{"compound": "Ge2Si", "space_group": "Imma", "method": "DFT (PBEsol)", "unit cell volume [Å³]": 263.1, "number of atoms in the cell": 12, "volume per atom [Å³]": 21.93}
{"compound": "HfRh3", "space_group": "Pm-3m", "method": "r2SCAN meta-GGA", "cell volume V [Å³]": 60.04, "number of formula units Z": 1}
{"compound": "Ir₂RhZr₄", "space_group": "#166", "method": "r2SCAN meta-GGA", "cell volume V (hexagonal axes) [Å³]": 410.8, "number of atoms in the cell": 21}
{"compound": "rock-salt LaN", "space_group": "Fm-3m", "method": "SCAN", "volume of the conventional unit cell [Å³]": 148.5, "number of formula units Z": 4}